Computed values

| formula | symmetry | system | theory | remark | result |
|---|---|---|---|---|---|
| NbInSr2O6 | P2_1/c | V_In defect, in the growth that favours it most | r²SCAN with HSE06 band edges | - | formation energy (charge +1, Fermi level at VBM) 3.19 eV; formation energy (charge 0, Fermi level at VBM) 4.75 eV; formation energy (charge -3, Fermi level at VBM) 9.07 eV |
| CdMg3Te4 | P-43m | Li_Cd defect, in the growth that favours it most | r²SCAN+rVV10 with HSE06 band edges | further charges may be stable | formation energy (charge +1, Fermi level at VBM) 1.27 eV; formation energy (charge 0, Fermi level at VBM) 1.02 eV; formation energy (charge -1, Fermi level at VBM) 1.61 eV |
| SnBa5Te6 | C2/m | In_Sn defect, in the growth that favours it most | r²SCAN+rVV10 with HSE06 band edges | - | formation energy (charge +1, Fermi level at VBM) -0.20 eV; formation energy (charge 0, Fermi level at VBM) 0.75 eV; formation energy (charge -1, Fermi level at VBM) 1.70 eV |
| Ga4AsP3 | P-43m | Si_Ga defect, in the growth that favours it most | r²SCAN with HSE06 band edges | - | formation energy (charge +1, Fermi level at VBM) -0.68 eV; formation energy (charge 0, Fermi level at VBM) 1.23 eV; formation energy (charge -1, Fermi level at VBM) 3.56 eV |
| C12H10MgO5S | C2/c | N_O defect, site 8f at 0.02 0.24 0.97, in equilibrium with the phases into which the crystal would decompose | r²SCAN+rVV10 with HSE06 band edges | - | formation energy (charge 0, Fermi level at VBM) 3.18 eV; formation energy (charge -1, Fermi level at VBM) 4.80 eV |
| AgBO2 | Cc | Ge_B defect, in equilibrium with the phases into which the crystal would decompose | r²SCAN with HSE06 band edges | further charges may be stable | formation energy (charge 0, Fermi level at VBM) 2.29 eV; formation energy (charge -1, Fermi level at VBM) 3.44 eV |
| Cu2GeS3 | Imm2 | S vacancy, site 4d at 0 0.17 0.26, in the growth that favours it most | r²SCAN with HSE06 band edges | further charges may be stable | formation energy (charge 0, Fermi level at VBM) 1.10 eV |
| CuLiCO3 | P2_1/c | V_O defect, site 4e at 0.44 0.74 0.62, in the growth that favours it most | r²SCAN with HSE06 band edges | further charges may be stable | formation energy (charge +1, Fermi level at VBM) 2.34 eV; formation energy (charge 0, Fermi level at VBM) 2.29 eV |
| InZn3AgS5 | P1 | Al_Zn defect, site 1a at 0.5 0.94 0.79, in the growth that favours it most | r²SCAN with HSE06 band edges | further charges may be stable | formation energy (charge +1, Fermi level at VBM) -1.17 eV; formation energy (charge -1, Fermi level at VBM) 3.94 eV |
| ZrOS | P2_13 | F_S defect, in the growth that favours it most | r²SCAN with HSE06 band edges | - | formation energy (charge +1, Fermi level at VBM) -1.73 eV; formation energy (charge 0, Fermi level at VBM) 1.76 eV |
| w-BN | - | H_i defect, in the growth that favours it most | r²SCAN with HSE06 band edges | further charges may be stable | formation energy (charge +1, Fermi level at VBM) 2.31 eV; formation energy (charge 0, Fermi level at VBM) 6.02 eV; formation energy (charge -1, Fermi level at VBM) 9.72 eV |
| Sn2Cd2SbP3 | C2 | C_Sb defect, in the growth that favours it most | r²SCAN+rVV10 with HSE06 band edges | - | formation energy (charge 0, Fermi level at VBM) 3.20 eV; formation energy (charge -1, Fermi level at VBM) 3.22 eV |